First-principles data

r2SCAN predicts that rhombohedral Ca4Rh9Ga5 in R-3m has a N(EF) of 0.54 per eV per atom. r2SCAN gives Ta in dilute solid solution in Cr2AlC MAX phase (remark: it replaces Cr; with a chemical potential of -0.06 eV for the replaced atom) a solution enthalpy referenced to the pure solute element of -0.36 eV.